DFT results

formula & symmetry & theory & minimum direct quasiparticle gap within a single spin channel (G_0W_0, HSE06 starting point) [eV] & exchange splitting of the conduction band minimum from G0W0 on top of HSE06 [eV] & QP energy gap E_g from HSE06-based G0W0 [eV] & VBM exchange splitting ΔE_ex (G₀W₀/HSE06) [eV] \\
\hline
Ti3VO8 & C222 & G₀W₀@HSE06 & 2.94 & 0.16 & 2.58 & 1.46 \\